[r²SCAN] Cu2MoO6 (C2): calculated E_g = 0.9 eV
[HSE06] C22H28CuN2O10 (P-1): calculated E_g = 4.0 eV
[HSE06] TiSn4O6 (P-42_1c): calculated E_g = 1.9 eV
[HSE06] lithium uranyl phosphate (P-1): calculated E_g = 4.2 eV
[PBEsol] ordered Sc0.5In0.5N (P-4m2), -1.5% uniaxial strain parallel to [001]: calculated E_g = 1.3 eV
[r2SCAN+rVV10] InGa6P7 (R3m), +2% (0001) biaxial strain: calculated E_g = 1.3 eV
[HSE06] CuPtSbO6 (P-31c): calculated E_g = 0.3 eV
[HSE06] Sr7Ag2Al6F34 (C2/m): calculated E_g = 5.3 eV
[HSE06] BaTiP2 (P4/nmm): calculated E_g = 0.0 eV
[HSE06] RuMo2Se4 (P1): calculated E_g = 1.1 eV [observed: RuMo2Se4 (Chevrel phase, R-3): band gap = 1.3 eV]
[SG4] NiAs-type IrSn, P = 3 GPa: calculated E_g = 0.0 eV
[HSE06] AlTiV2O6 (R3): calculated E_g = 1.4 eV